DFT results

LaScCu2 in P4/mmm was studied in r2SCAN, where its elastic modulus c11 equals 100 GPa, its elastic modulus c12 equals 48.9 GPa, its elastic modulus c13 equals 57.6 GPa, its elastic modulus c33 equals 120 GPa, its elastic modulus c44 equals 22.8 GPa and its elastic modulus c66 equals 48.1 GPa. Within r2SCAN + SOC, TiTaCrRu in P4mm is found to have a Ti orbital moment for magnetization along the c axis of 0.002 μB, a Ta orbital moment for magnetization along the c axis of -0.021 μB, a Cr orbital moment for magnetization along the c axis of -0.017 μB, an orbital moment μL of Ti for spins parallel to the a axis of -0.006 μB and an orbital moment μL of Ta for spins parallel to the a axis of -0.019 μB. YPd2Ga3 in Cmcm, no. 63 was studied in r2SCAN, where its Y 4d orbital occupancy per atom equals 1.9, its yttrium 4d band centre (filled states only, Fermi level at zero) equals -2.49 eV, its Pd 4d orbital occupancy per atom equals 9.2, its palladium 4d band centre (filled states only, Fermi level at zero) equals -3.74 eV, its Ga 4s orbital occupancy per atom equals 1.1 and its gallium 4s band centre (filled states only, Fermi level at zero) equals -6.99 eV. Interstitial H in Ca3AlN3 in P21/c was studied in r2SCAN with HSE06 band edges (remark: further charges may be stable), where its (+1/-1) CTL above the VBM equals 2.43 eV and its (+1/-1) CTL below the CBM equals 1.21 eV. Within HSE06, BaTaF7 in P21/c, no. 14 is found to have a calculated band gap Eg of 6.78 eV. Within r2SCAN+U, NiGe(BO3)2 in R-3 is found to have a single-axis rms displacement u_rms (Ni, 298 K) of 0.062 Å, a single-axis rms displacement u_rms (Ge, 298 K) of 0.052 Å, a single-axis rms displacement u_rms (B, 298 K) of 0.062 Å and a single-axis rms displacement u_rms (O, 298 K) of 0.065 Å. Cs2HgS2 in Pbam was studied in r2SCAN+rVV10, where its heat of formation equals -1.05 eV/atom. Within r2SCAN+rVV10, KHg5Cl11 in C2/m is found to have a hole effective mass along the b axis of 2.1 m_e, an effective mass of holes at 6° to the a-axis of 5.0 m_e and a hole effective mass mh* at 6° from the (001) normal of 10 m_e. Within r2SCAN, Zr2Ni3Al9 in C2/c is found to have a Zr 4d orbital occupancy per atom of 3.4, a zirconium 4d band centre (filled states only, Fermi level at zero) of -2.48 eV, a Ni 3d orbital occupancy per atom of 8.9, a nickel 3d band centre (filled states only, Fermi level at zero) of -2.99 eV, an Al 3p orbital occupancy per atom of 2.2 and an aluminum 3p band centre (filled states only, Fermi level at zero) of -4.33 eV. SrMg2Ag3 in P6/mmm, no. 191 was studied in r2SCAN, where its ρλ figure of merit along the worst transport axis equals 16.3 ×10⁻¹⁶ Ω m². The 99Ru Mössbauer spectrum of perovskite PbRuO3 in Pnma, no. 62 was studied in r2SCAN, where its δ(Ru) relative to metallic Ru equals -0.39 mm/s. Within r2SCAN+rVV10, Fr2KInBi2 in Ibam, no. 72 is found to have an electric field gradient Vzz at In of 1.12 ×10²¹ V/m², a (Vxx − Vyy)/Vzz at the In site of 0.56, a magnitude of CQ(In) of 20.8 MHz, an In NQR frequency ν_NQR (highest line) of 3.38 MHz, an electric field gradient Vzz at Bi of -59.5 ×10²¹ V/m² and a (Vxx − Vyy)/Vzz at the Bi site of 0.10.